Computed values

formula	symmetry	functional	result
MoHf2B6	No. 191	PBEsol	volume of the unit cell 84.06 Å³; number of formula units Z 1
Ga8Ir3Yb3	No. 71	r²SCAN	unit cell volume (Z = 2) 499.2 Å³
Cu2SiSe2S	No. 9	HSE06	conventional cell volume 480.2 Å³; number of atoms in the cell 24
GeGa2Te4	R3m	rev-vdW-DF2	unit cell volume (hexagonal axes, Z = 3) 569.2 Å³
Rb2TeCl4I2	No. 87	r²SCAN	cell volume (Z = 2) 653.5 Å³
MgSe (magnesium selenide)	No. 217	LDA	unit cell volume (Z = 8) 509.7 Å³
Ba2BiInO6	C2/m	r²SCAN	volume of the unit cell (Z = 2) 303.2 Å³
Al2Fe2V2O9	No. 3	PBE+U	volume of the conventional unit cell 386.1 Å³; number of formula units Z 2